PtAg6Au (#123)
functional: r²SCAN
G-modulus: 37.8 GPa
E: 103 GPa
transverse contraction ratio: 0.36
calculated density: 12.7 g/cm^3
bulk modulus: 125 GPa
universal anisotropy index A^U: 1.1

InAl2PAs2 (Imm2), at 2 GPa
functional: r²SCAN
cell volume per atom: 23.1 Å³ per atom

SrMg2Ag2 (I4/mmm)
functional: r²SCAN
Sr-4d N(EF) per eV per Sr atom: 0.93
Ag-4d N(EF) per eV per Ag atom: 0.032

Ba8Ag3Au (R-3m)
functional: r2SCAN+rVV10
cell volume per atom: 49.4 Å³ per atom